Simulation summary

Within strained cells' levels (r2SCAN, without spin-orbit coupling), Li6BeO4 (space group P42/nmc) (temperature: 300, bands: hse06, carriers: holes, doping: 19) is found to have a deformation potential E_def of the valence band of 2.4 eV.

BeIBr (space group #25) (temperature: 300, carriers: holes, doping: 19) was studied in r²SCAN, where its deformation potential E_def of the valence band equals 3.5 eV and its AMSET input high-frequency relative permittivity equals 3.7.

AlPN2 (space group #9) (temperature: 300, bands: hse06, carriers: holes, doping: 19) was studied in strained cells' levels (r2SCAN, without spin-orbit coupling), where its deformation potential E_def of the valence band equals 2.9 eV.

Within strained cells' levels (r2SCAN, without spin-orbit coupling), LiH (space group #194) (temperature: 600, bands: hse06, carriers: holes, doping: 20) is found to have a deformation potential E_def of the valence band of 1.5 eV.

olivine-type BeAl2O4 (temperature: 300, bands: hse06, carriers: holes, doping: 19) was studied in strained cells' levels (r2SCAN, without spin-orbit coupling), where its deformation potential E_def of the valence band equals 2.9 eV.

LiBiS2 (space group #166) (temperature: 300, bands: hse06, carriers: holes, doping: 19) was studied in strained cells' levels (r2SCAN, without spin-orbit coupling), where its deformation potential E_def of the valence band equals 2.1 eV.